Simulation summary

- Pt2HfGa (P63/mmc): r²SCAN cell volume V 136.0 Å³, number of atoms in the cell 8, volume per atom 17.00 Å³
- Ga4NAs3 (Amm2): PBEsol+D3(BJ) unit cell volume (16 atoms) 309.3 Å³, volume per atom 19.33 Å³
- AgAu3Sb (C2/c): GGA-PBEsol unit-cell volume 367.2 Å³, number of atoms in the cell 20
- LuRh2PtB (P4/mmm): OFR2 unit cell volume (Z = 1) 72.20 Å³, volume per atom 14.44 Å³
- In2SbAs (P-4m2): GGA-PBEsol unit cell volume (4 atoms) 125.6 Å³
- TiTa2Ru5Al2 (P4/mmm): HSE cell volume V 144.4 Å³, number of atoms in the cell 10
- Be2Br3I (P1): SevenNet-l3i5+D3(BJ) (machine-learned potential) cell volume 164.2 Å³, number of formula units Z 1
- CaLa2Zn (P4/mmm): HSE cell volume V (4 atoms) 137.8 Å³
- Fe2CO (R-3m): PET-OMat-S (machine-learned potential) unit-cell volume (hexagonal axes, 12 atoms) 123.3 Å³
- (C6H8N2)(I2) (C2/m): r2SCAN+D4 unit cell volume (36 atoms) 502.6 Å³, volume per atom 13.96 Å³
- VMoNi8 (P4/m): MACE-MPA-0 (machine-learned potential) cell volume (10 atoms) 115.0 Å³, volume per atom 11.50 Å³
- MgCd3S3Se (Pmmm): HSE cell volume V 163.0 Å³, number of atoms in the cell 8
- Pb4SnSe3Te2 (R-3m): PET-OMat-S (machine-learned potential) conventional cell volume (hexagonal axes, Z = 3) 949.2 Å³
- Mo4S7Se (Pm): GFN1-xTB (tight binding) (remark: doubtful: it relaxed to a cell whose proportions differ from the given one's by over 8%) unit cell volume 218.4 Å³, number of formula units Z 1, volume per atom 18.20 Å³
- GaAlO3 (Cm): LDA unit cell volume 195.3 Å³, number of atoms in the cell 20
- MgBi2TiO6 (R3): PET-OMat-S (machine-learned potential) cell volume (hexagonal axes, 30 atoms) 389.7 Å³